DFT results

Formula & Space group & Theory & Result \\
\hline
La2AgAu6 & P-3m1 & r2SCAN meta-GGA & maximum ρλ over the transport axes 19.9 ×10⁻¹⁶ Ω m² \\
Mn$_2$Rh$_3$In & Cmmm, no. 65 & r2SCAN meta-GGA & maximum ρλ over the transport axes 50.7 ×10⁻¹⁶ Ω m² \\
Rh4GaGe3 & R3 & r2SCAN meta-GGA & maximum ρλ over the transport axes 16.8 ×10⁻¹⁶ Ω m² \\
Mg$_2$Pd$_4$BiSb & R-3m, no. 166 & r2SCAN meta-GGA & maximum ρλ over the transport axes 13.7 ×10⁻¹⁶ Ω m² \\
Pt$_3$AuB & R-3m, no. 166 & r2SCAN meta-GGA & maximum ρλ over the transport axes 16.7 ×10⁻¹⁶ Ω m² \\
Pd$_8$SbTe$_2$ & C2/m, no. 12 & r2SCAN meta-GGA & maximum ρλ over the transport axes 24.6 ×10⁻¹⁶ Ω m² \\
Pd$_5$GeSi & P4/mmm, no. 123 & r2SCAN meta-GGA & maximum ρλ over the transport axes 31.7 ×10⁻¹⁶ Ω m² \\
Y$_5$Ga$_2$Sn$_2$ & Cmce, no. 64 & r2SCAN meta-GGA & maximum ρλ over the transport axes 45.3 ×10⁻¹⁶ Ω m² \\
Mo2Mn4Ga3C3 & C2/c & r2SCAN meta-GGA & maximum ρλ over the transport axes 29.5 ×10⁻¹⁶ Ω m²; spin polarization of the current -31 % \\
Cu$_2$PtGa & P2$_1$/m, no. 11 & r2SCAN meta-GGA & maximum ρλ over the transport axes 18.7 ×10⁻¹⁶ Ω m² \\
CaYIrO$_6$ & P-31c, no. 163 & r2SCAN meta-GGA & maximum ρλ over the transport axes 78.0 ×10⁻¹⁶ Ω m²; spin polarization of the current 100 % \\
Sc$_3$CoRu$_2$Sn$_3$ & P-62m, no. 189 & r2SCAN meta-GGA & maximum ρλ over the transport axes 25.2 ×10⁻¹⁶ Ω m²; spin polarization of the current 23 % \\
La5Y2In & Fmm2 & r2SCAN meta-GGA & maximum ρλ over the transport axes 35.3 ×10⁻¹⁶ Ω m² \\
Sr2YPd4Sn3 & P-4m2 & r2SCAN meta-GGA & maximum ρλ over the transport axes 59.5 ×10⁻¹⁶ Ω m² \\
BaCa$_3$Pt & Pmn2$_1$, no. 31 & r2SCAN+rVV10 & maximum ρλ over the transport axes 61.5 ×10⁻¹⁶ Ω m² \\
TiAg$_3$Zn$_{12}$ & P4/mmm, no. 123 & r2SCAN meta-GGA & maximum ρλ over the transport axes 34.9 ×10⁻¹⁶ Ω m² \\
SrRu$_2$BP & I4mm, no. 107 & r2SCAN meta-GGA & maximum ρλ over the transport axes 81.5 ×10⁻¹⁶ Ω m² \\
Rh$_4$GeAs$_3$ & Pm, no. 6 & r2SCAN meta-GGA & maximum ρλ over the transport axes 43.4 ×10⁻¹⁶ Ω m² \\
D011 NiAl$_3$ & - & r2SCAN meta-GGA & maximum ρλ over the transport axes 18.4 ×10⁻¹⁶ Ω m² \\
Ta$_5$VSn$_2$ & P-4m2, no. 115 & r2SCAN meta-GGA & maximum ρλ over the transport axes 20.8 ×10⁻¹⁶ Ω m² \\
UPdSb & P6$_3$/mmc, no. 194 & r2SCAN meta-GGA & maximum ρλ over the transport axes 73.5 ×10⁻¹⁶ Ω m²; spin polarization of the current 76 % \\
Fe6RhPt5 & Immm & r2SCAN meta-GGA & maximum ρλ over the transport axes 10.5 ×10⁻¹⁶ Ω m²; spin polarization of the current 42 % \\
Mg5NiAg2 & Pbam & r2SCAN meta-GGA & maximum ρλ over the transport axes 11.5 ×10⁻¹⁶ Ω m² \\
Sr$_3$Pd$_2$Al$_2$ & Pbcm, no. 57 & r2SCAN meta-GGA & maximum ρλ over the transport axes 69.3 ×10⁻¹⁶ Ω m² \\
Ta$_4$GeB & P4/mcc, no. 124 & r2SCAN meta-GGA & maximum ρλ over the transport axes 26.2 ×10⁻¹⁶ Ω m² \\
PdCuAu$_4$ & C2/m, no. 12 & r2SCAN meta-GGA & maximum ρλ over the transport axes 11.8 ×10⁻¹⁶ Ω m² \\
NiIr$_2$ & C2/m, no. 12 & r2SCAN meta-GGA & maximum ρλ over the transport axes 13.1 ×10⁻¹⁶ Ω m² \\
Ce$_3$Ni$_{13}$B$_2$ & P6/mmm, no. 191 & r2SCAN meta-GGA & maximum ρλ over the transport axes 25.0 ×10⁻¹⁶ Ω m²; spin polarization of the current -22 % \\
Sr$_3$Al$_2$SnSi & Imm2, no. 44 & r2SCAN meta-GGA & maximum ρλ over the transport axes 352 ×10⁻¹⁶ Ω m² \\
Mg2Zn2Sn & Cmmm & r2SCAN meta-GGA & maximum ρλ over the transport axes 10.9 ×10⁻¹⁶ Ω m² \\
Ti$_6$CoTe$_2$ & P-62m, no. 189 & r2SCAN meta-GGA & maximum ρλ over the transport axes 59.7 ×10⁻¹⁶ Ω m² \\
VCr$_2$ & I4/mmm, no. 139 & r2SCAN meta-GGA & maximum ρλ over the transport axes 13.4 ×10⁻¹⁶ Ω m² \\